Simulation summary

Q: What does r2SCAN give for a CaCu5-type lanthanum pentanickel(303̄1) slab?
A: The surface formation energy is 1.86 J/m².

Task: estimate the r2SCAN result for a Co₆Si₂B(112̄1) slab (space group No. 189).
Answer: surface formation energy 2.25 J/m²

Task: estimate the r2SCAN result for a cubic potassium aluminate(111) slab.
Answer: surface formation energy 0.89 J/m²

Q: What does PET-OMat-S (machine-learned potential) give for a MnFe₄Ni₅(110) slab (space group No. 83) (3.9 Å slab)?
A: The surface formation energy is 2.51 J/m².

Task: estimate the r2SCAN result for the (112) surface of Sc11Ge10 (space group I4/mmm).
Answer: surface formation energy 1.28 J/m²

Q: What does r2SCAN give for a NiPt₅(103) slab (space group No. 123) (NiPt₅-terminated, with NiPt₅ beneath)?
A: The surface formation energy is 1.72 J/m².

Task: estimate the r2SCAN result for a Mn₄Co₃(112̄0) slab (space group No. 148) (terminated by half a layer of Mn, with MnCo beneath).
Answer: surface formation energy 2.51 J/m²

Task: estimate the r2SCAN result for the (110) surface of cubic Rb2GeF6 (space group Fm-3m).
Answer: surface formation energy 0.19 J/m²

Task: estimate the LDA result for a Sc₃MgC(211) slab (space group No. 221).
Answer: surface formation energy 1.71 J/m²

Q: What does r2SCAN give for a La₄C₅Cl₂(001) slab (space group No. 12)?
A: The surface formation energy is 0.83 J/m².

Q: What does PBEsol give for a Sc₃ZnN(101̄0) slab (space group No. 167) (3.5 Å slab)?
A: The surface formation energy is 1.67 J/m².

Task: estimate the r2SCAN result for the (010) surface of SrCaLaBiO6 (space group Pc) (ending in O over O and SrO).
Answer: surface formation energy 1.07 J/m²

Q: What does r2SCAN give for an YPtAs(0001) slab (space group No. 194) (terminated by half a layer of Y, with Pt beneath)?
A: The surface formation energy is 1.47 J/m².

Task: estimate the r2SCAN result for a SrSc₂S₄(101) slab (space group No. 62).
Answer: surface formation energy 0.80 J/m²

Task: estimate the PBEsol result for the (10-12) surface of Sr3NiPd8 (space group P-6m2).
Answer: surface formation energy 1.35 J/m²

Q: What does r2SCAN give for a Ca₂CrH₆(110) slab (space group No. 225)?
A: The surface formation energy is 0.70 J/m².